1. PbSb (space group P6/mmm): PET-MAD-S 1.6 (machine-learned potential) unit-cell volume 60.92 Å³, number of atoms in the cell 2
2. cubic AlC2GaY6 (space group Fm-3m): MACE-MPA-0 (machine-learned potential) unit cell volume 914.8 Å³, number of atoms in the cell 40
3. hexagonal CCoN2 (space group P6_3/mmc): LDA unit cell volume 66.49 Å³, number of formula units Z 2
4. tetragonal AsCdK (space group P4/nmm): r2SCAN cell volume 165.5 Å³, number of formula units Z 2, volume per atom 27.58 Å³
5. tetragonal AgCl6Cs2Ga (space group P4/mmm): SevenNet-0 (machine-learned potential) cell volume V 295.8 Å³, number of atoms in the cell 10
6. monoclinic CuO8ScW2 (space group P2): LDA conventional cell volume (12 atoms) 130.9 Å³
7. orthorhombic La2N2Ni (space group Fmmm): N12 volume of the conventional unit cell (Z = 4) 330.2 Å³
8. triclinic F2O2Pd (space group P-1): r²SCAN+D3(BJ) unit cell volume 123.8 Å³, number of formula units Z 2
9. monoclinic Se6Si3Sn2 (space group C2): r2SCAN cell volume V (Z = 2) 530.8 Å³
10. Cu3Au-type InLa3: PBE volume of the conventional unit cell 130.9 Å³, number of formula units Z 1, volume per atom 32.72 Å³
11. tetragonal Ag2AlCu (space group I4/mmm): TM volume of the unit cell (8 atoms) 118.8 Å³
12. orthorhombic Pt5Sn (space group Cmmm): PET-OMat-S (machine-learned potential) volume of the conventional unit cell 196.0 Å³, number of formula units Z 2